Computed values

A H interstitial defect (H_i) in NdScNi (space group Pnma) was studied in BEEF-vdW (remark: 4f moments left out), where its binding energy of one added H atom equals 0.49 eV, its volume that one added H atom takes up equals 2.7 Å³ and its change of the cell's net moment with one H atom added equals 0.00 μB.
A H interstitial defect (H_i) in LaRh2P2 (space group P4/nmm) was studied in r2SCAN (remark: in a cell of 20 atoms), where its binding energy of one added H atom equals -0.62 eV and its volume that one added H atom takes up equals 3.1 Å³.